Calculated properties

gamma′-Ni4N
functional: PBEsol+DMFT
largest paramagnetic-state d-shell local moment at long times: 0.797 μ_B
max. instantaneous d moment: 1.070 μ_B

W3Mo in Ama2
functional: PBEsol+DMFT
largest paramagnetic-state d-shell local moment at long times: 0.050 μ_B
max. instantaneous d moment: 1.731 μ_B
quasiparticle mass renormalization: 1.029